Calculated properties

a learned potential, at 300 K with vibrations, on a structure that the potential relaxed and DFT didn't predicts that Be₂GeO₄ (R-3) has a volume at 300 K from a machine-learned potential including vibrational effects of 9.43 A^3/atom.